Task: estimate the DFT (r2SCAN) result for Al₄ScY₃ in P4/mmm.
Answer: ε_2^inter(0.5 eV) 18, ε_2^inter(0.75 eV) 18, ε_2^inter(1 eV) 23, ε_2^inter(1.25 eV) 29, ε_2^inter(1.5 eV) 34 and ε_2^inter(2 eV) 31

Q: What does r2SCAN+rVV10 give for Ca2SnBi2 in P63/mmc?
A: The ε_2^inter(0.5 eV) is 27, the ε_2^inter(0.75 eV) is 28, the ε_2^inter(1 eV) is 31, the ε_2^inter(1.25 eV) is 24, the ε_2^inter(1.5 eV) is 25 and the ε_2^inter(2 eV) is 15.

Task: estimate the DFT (r2SCAN) result for SnPd₄Mn₃ in I4/mmm.
Answer: ε_2^inter(3 eV) 14 and ε_2^inter(5 eV) 6.5

Task: estimate the DFT (r2SCAN) result for BiZnPd₂ in P4/mmm.
Answer: ε_2^inter(0.5 eV) 36, ε_2^inter(0.75 eV) 35, ε_2^inter(1 eV) 33, ε_2^inter(1.25 eV) 36, ε_2^inter(1.5 eV) 31 and ε_2^inter(2 eV) 20

Task: estimate the DFT (r2SCAN) result for Al₄IrSrSi₂ in P4/mmm.
Answer: ε_2^inter(0.5 eV) 39, ε_2^inter(0.75 eV) 27, ε_2^inter(1 eV) 20, ε_2^inter(1.25 eV) 23, ε_2^inter(1.5 eV) 20 and ε_2^inter(2 eV) 18

Task: estimate the DFT (r2SCAN) result for SnNb₃Ta₄ in P4/mmm.
Answer: ε_2^inter(0.5 eV) 67, ε_2^inter(0.75 eV) 48, ε_2^inter(1 eV) 41, ε_2^inter(1.25 eV) 41, ε_2^inter(1.5 eV) 36 and ε_2^inter(2 eV) 23

Q: What does DFT (r2SCAN) give for Ca5MgAg6 in Immm?
A: The ε_2^inter(0.5 eV) is 72, the ε_2^inter(0.75 eV) is 36, the ε_2^inter(1 eV) is 20, the ε_2^inter(1.25 eV) is 14, the ε_2^inter(1.5 eV) is 13 and the ε_2^inter(2 eV) is 6.2.

Q: What does DFT (r2SCAN) give for ZnCu₃Ca₂Ge₄ in P4̄m2?
A: The ε_2^inter(3 eV) is 13 and the ε_2^inter(5 eV) is 7.6.

Task: estimate the DFT (r2SCAN) result for AlGa₄Zn₃Ba₂ in P4̄m2.
Answer: ε_2^inter(3 eV) 16 and ε_2^inter(5 eV) 5.6

Q: What does r2SCAN+rVV10 give for La₂CaBaSe₄ in P2/m?
A: The ε_2^inter(3 eV) is 0.59 and the ε_2^inter(5 eV) is 7.0.

Task: estimate the DFT (r2SCAN) result for La3IrAl3Ge2 in P-62m.
Answer: ε_2^inter(3 eV) 21 and ε_2^inter(5 eV) 8.3

Task: estimate the DFT (r2SCAN) result for Pt₃ScLa₂Ge₄ in P4̄m2.
Answer: ε_2^inter(3 eV) 12 and ε_2^inter(5 eV) 8.6

Task: estimate the DFT (r2SCAN) result for Y2AuGa in P4/mmm.
Answer: ε_2^inter(3 eV) 11 and ε_2^inter(5 eV) 5.6

Q: What does DFT (r2SCAN) give for BiIn₇Mg₄ in C2/m?
A: The ε_2^inter(0.5 eV) is 164, the ε_2^inter(0.75 eV) is 114, the ε_2^inter(1 eV) is 87, the ε_2^inter(1.25 eV) is 60, the ε_2^inter(1.5 eV) is 43 and the ε_2^inter(2 eV) is 22.

Task: estimate the DFT (r2SCAN) result for SnGaCa₂ in Amm2.
Answer: ε_2^inter(3 eV) 13 and ε_2^inter(5 eV) 6.4

Task: estimate the r2SCAN+rVV10 result for AlPdCa₂ in R3m.
Answer: ε_2^inter(0.5 eV) 68, ε_2^inter(0.75 eV) 16, ε_2^inter(1 eV) 11, ε_2^inter(1.25 eV) 14, ε_2^inter(1.5 eV) 8.2 and ε_2^inter(2 eV) 3.9

Task: estimate the DFT (r2SCAN) result for VNi₃Te₄ in P4̄3m.
Answer: ε_2^inter(0.5 eV) 27, ε_2^inter(0.75 eV) 21, ε_2^inter(1 eV) 21, ε_2^inter(1.25 eV) 16, ε_2^inter(1.5 eV) 15 and ε_2^inter(2 eV) 14

Q: What does DFT (r2SCAN) give for YbH₂ in Fm3̄m?
A: The ε_2^inter(0.5 eV) is 18, the ε_2^inter(0.75 eV) is 17, the ε_2^inter(1 eV) is 9.3, the ε_2^inter(1.25 eV) is 4.4, the ε_2^inter(1.5 eV) is 2.7 and the ε_2^inter(2 eV) is 1.4.

Task: estimate the r2SCAN+rVV10 result for La4AuPTe2 in P2/m.
Answer: ε_2^inter(0.5 eV) 42, ε_2^inter(0.75 eV) 27, ε_2^inter(1 eV) 16, ε_2^inter(1.25 eV) 11, ε_2^inter(1.5 eV) 6.3 and ε_2^inter(2 eV) 4.4

Q: What does DFT (r2SCAN) give for Pd₁₂HfMg₃ in P4/mmm?
A: The ε_2^inter(0.5 eV) is 94, the ε_2^inter(0.75 eV) is 46, the ε_2^inter(1 eV) is 22, the ε_2^inter(1.25 eV) is 16, the ε_2^inter(1.5 eV) is 16 and the ε_2^inter(2 eV) is 24.

Task: estimate the DFT (r2SCAN) result for SnPd₈Te₂ in C2/m.
Answer: ε_2^inter(3 eV) 9.6 and ε_2^inter(5 eV) 5.7

Q: What does DFT (r2SCAN) give for Al₄La₃Ge₆ in P3̄m1?
A: The ε_2^inter(0.5 eV) is 48, the ε_2^inter(0.75 eV) is 28, the ε_2^inter(1 eV) is 18, the ε_2^inter(1.25 eV) is 17, the ε_2^inter(1.5 eV) is 20 and the ε_2^inter(2 eV) is 14.

Task: estimate the DFT (r2SCAN) result for In₃Rh₄Sc in I4/mmm.
Answer: ε_2^inter(0.5 eV) 31, ε_2^inter(0.75 eV) 22, ε_2^inter(1 eV) 21, ε_2^inter(1.25 eV) 23, ε_2^inter(1.5 eV) 21 and ε_2^inter(2 eV) 18

Q: What does DFT (r2SCAN) give for La6IrGa2 in Amm2?
A: The ε_2^inter(0.5 eV) is 91, the ε_2^inter(0.75 eV) is 63, the ε_2^inter(1 eV) is 46, the ε_2^inter(1.25 eV) is 38, the ε_2^inter(1.5 eV) is 28 and the ε_2^inter(2 eV) is 21.

Q: What does DFT (r2SCAN) give for ZnIrNiCa₂ in Imm2?
A: The ε_2^inter(0.5 eV) is 46, the ε_2^inter(0.75 eV) is 27, the ε_2^inter(1 eV) is 18, the ε_2^inter(1.25 eV) is 25, the ε_2^inter(1.5 eV) is 22 and the ε_2^inter(2 eV) is 13.

Q: What does DFT (r2SCAN) give for PdFe₃Ti₄ in P4/mmm?
A: The ε_2^inter(3 eV) is 18 and the ε_2^inter(5 eV) is 10.

Task: estimate the DFT (r2SCAN) result for GdRh3B in Pm-3m.
Answer: ε_2^inter(0.5 eV) 17, ε_2^inter(0.75 eV) 16, ε_2^inter(1 eV) 13, ε_2^inter(1.25 eV) 16, ε_2^inter(1.5 eV) 15 and ε_2^inter(2 eV) 30

Task: estimate the DFT (r2SCAN) result for Pt₅Y₄Ca in P4/mmm.
Answer: ε_2^inter(0.5 eV) 25, ε_2^inter(0.75 eV) 7.5, ε_2^inter(1 eV) 4.4, ε_2^inter(1.25 eV) 7.1, ε_2^inter(1.5 eV) 14 and ε_2^inter(2 eV) 11

Task: estimate the DFT (r2SCAN) result for ZnNiLa in Pnma.
Answer: ε_2^inter(3 eV) 14 and ε_2^inter(5 eV) 6.0

Q: What does DFT (r2SCAN) give for PtTiZr₂N in P4/mmm?
A: The ε_2^inter(3 eV) is 11 and the ε_2^inter(5 eV) is 9.2.

Q: What does DFT (r2SCAN) give for InPd₂Y₂ in Immm?
A: The ε_2^inter(0.5 eV) is 49, the ε_2^inter(0.75 eV) is 39, the ε_2^inter(1 eV) is 29, the ε_2^inter(1.25 eV) is 28, the ε_2^inter(1.5 eV) is 22 and the ε_2^inter(2 eV) is 12.

Q: What does DFT (r2SCAN) give for MoGa in P4/nmm?
A: The ε_2^inter(0.5 eV) is 17, the ε_2^inter(0.75 eV) is 17, the ε_2^inter(1 eV) is 13, the ε_2^inter(1.25 eV) is 12, the ε_2^inter(1.5 eV) is 18 and the ε_2^inter(2 eV) is 22.